Calculated properties

K3BrF6 (space group P2_1/c) | DFT-r2SCAN | volume of the conventional unit cell (20 atoms): 383.4 Å³
Ba2CaWS6 (space group I4/m) | vdW-DF2 | volume of the unit cell: 540.9 Å³ | number of formula units Z: 2
CaPtIn5 (space group P4/mmm) | DFT-PBEsol | cell volume: 162.2 Å³ | number of formula units Z: 1
Pb5ZnSeTe5 (space group P3m1) | DFT-HSE06 | unit cell volume (12 atoms): 392.0 Å³ | volume per atom: 32.66 Å³
Zr3CS4 (space group R-3m) | DFT-r2SCAN | unit cell volume (hexagonal axes): 492.5 Å³ | number of formula units Z: 3 | volume per atom: 20.52 Å³
BaScO3 (space group Pm-3m) | DFT-PBEsol | unit cell volume: 71.17 Å³ | number of atoms in the cell: 5 | volume per atom: 14.23 Å³
defect chalcopyrite HgIn2Te4 | DFT (LDA) | unit-cell volume (Z = 2): 472.7 Å³ | volume per atom: 33.77 Å³
strontianite (strontium carbonate) | MS2 | unit cell volume (20 atoms): 258.6 Å³
ScB5N6 (space group Amm2) | PET-OMAD-S+D3(BJ) (machine-learned potential) | cell volume: 221.3 Å³ | number of atoms in the cell: 24 | volume per atom: 9.221 Å³
Ta2AsP (space group Cm) | DFT-PBE | conventional cell volume: 268.0 Å³ | number of formula units Z: 4 | volume per atom: 16.75 Å³
xenotime YPO4 (space group I41/amd) | DFT-HSE06 | cell volume V (Z = 4): 287.0 Å³ | volume per atom: 11.96 Å³
Na3Li3TePo2 (space group Imm2) | DFT-r2SCAN | unit cell volume: 530.3 Å³ | number of formula units Z: 2 | volume per atom: 29.46 Å³
Li4MgCdCo2N4 (space group Pm) | r²SCAN+rVV10 (remark: not the ground state) | volume of the conventional unit cell: 122.7 Å³ | number of formula units Z: 1
Ba2PtH4 (space group I4/mmm) | DFT-HSE06 | unit cell volume: 245.8 Å³ | number of formula units Z: 2 | volume per atom: 17.56 Å³
CdHg2S3 (space group Cc) | DFT-PBEsol | conventional cell volume: 603.3 Å³ | number of formula units Z: 4
W3ZrGeSi4 (space group Cm) | DFT-r2SCAN | unit cell volume: 269.7 Å³ | number of atoms in the cell: 18 | volume per atom: 14.98 Å³